HSE06+D3 run on BaYAgTe3 in #63 finished: unit cell volume (Z = 4) = 726.2 Å³
DFT-LDA run on Be2Cd2HgTe5 in #160 finished: unit cell volume (hexagonal axes, 30 atoms) = 849.8 Å³
r2SCAN meta-GGA run on Ca3Sn in Pm-3m finished: unit cell volume = 124.8 Å³, number of atoms in the cell = 4
r2SCAN meta-GGA run on delta-Ni2Al3 in P-3m1 finished: conventional cell volume (5 atoms) = 67.60 Å³, volume per atom = 13.52 Å³
r²SCANh run on YSc5AlN7 in #160 finished: unit-cell volume (hexagonal axes, Z = 3) = 476.1 Å³
r²SCAN+rVV10 run on Au3AgCu2 in P4/mmm finished: unit cell volume = 91.22 Å³, number of atoms in the cell = 6, volume per atom = 15.20 Å³
HSE06 hybrid DFT run on Zr2GeAs3 in #115 finished: cell volume (6 atoms) = 112.4 Å³
r2SCAN meta-GGA run on Hf4PtAl in #97 finished: conventional cell volume (12 atoms) = 237.6 Å³
revPBE+D3 run on cubic Hf3N4 in I-43d finished: cell volume V (Z = 4) = 296.2 Å³, volume per atom = 10.58 Å³
DFT (PBE) run on Ta2Zr4CN5 in #156 finished: volume of the conventional unit cell = 146.6 Å³, number of atoms in the cell = 12, volume per atom = 12.22 Å³
r2SCAN meta-GGA run on Ag2Nb3TeS6 in Amm2 finished: unit cell volume = 474.2 Å³, number of atoms in the cell = 24
r2SCAN meta-GGA run on Ca2ZnO3 in #71 finished: unit cell volume = 154.0 Å³, number of formula units Z = 2
r²SCAN+rVV10 run on C9H16BNS in #9 finished: unit cell volume (Z = 4) = 1008 Å³
r2SCAN meta-GGA run on Ba5In2NbO10 in #123 finished: unit cell volume = 307.1 Å³, number of formula units Z = 1
DFT (PBEsol) run on Mg7CuO8 in R-3m finished: conventional cell volume (hexagonal axes, 48 atoms) = 447.9 Å³
HSE06+D3 run on Ba2GeP2 in P21/c finished: cell volume = 559.8 Å³, number of formula units Z = 4
r2SCAN meta-GGA run on Cu15TaNb4S20 in P-42m finished: volume of the unit cell = 823.6 Å³, number of atoms in the cell = 40, volume per atom = 20.59 Å³
r²SCAN+rVV10 run on In2SeS2 in #164 finished: volume of the unit cell = 118.2 Å³, number of formula units Z = 1
r2SCAN meta-GGA run on Rb2TlGaTe4 in #121 finished: cell volume = 585.8 Å³, number of atoms in the cell = 16, volume per atom = 36.61 Å³
DFT (PBEsol) run on VO2 in #87 finished: conventional cell volume (Z = 8) = 280.4 Å³
r2SCAN meta-GGA run on SrZnGa2S5 in #33 finished: unit cell volume (Z = 4) = 830.5 Å³
r2SCAN meta-GGA run on GdTaO4 in #13 finished: cell volume V (12 atoms) = 151.7 Å³, volume per atom = 12.64 Å³
HSE03 run on LaNiCuGa in R3m finished: conventional cell volume (hexagonal axes, Z = 3) = 229.8 Å³
DFT (PBEsol) run on La4SeO in #8 finished: unit cell volume (Z = 4) = 698.3 Å³, volume per atom = 29.10 Å³